Computed values

| crystal | space group | method | energy separation ΔE to the next valence band [eV] |
|---|---|---|---|
| orthorhombic ThAuCsSe3 | #63 | r²SCAN+rVV10 | 0.25 |
| rhombohedral CdRb2Fr2Sb2 | #166 | r²SCAN+rVV10 | 0.32 |